Calculated properties

Compound; Space group; Functional; Photon energy at which the direct absorption coefficient reaches 1 μm⁻¹ [eV]; Computed offset of the absorption onset above the band gap [eV]; Photon energy at which the direct absorption coefficient reaches 10 μm⁻¹ [eV]; Direct absorption coefficient at 589 nm [per μm]; Ideal solar cell efficiency for a 0.5 μm thick absorber with direct absorption only [%]
weberite-type Na₂NiAlF₇; -; r2SCAN+U shifted to the HSE06 gap; 6.72; 0.16; 7.83; 0.00; 0.0
Rb₂Ag₂ZrSe₃S; P1, no. 1; r2SCAN+rVV10 shifted to the HSE06 gap; 3.06; 0.40; 3.45; 0.00; 3.3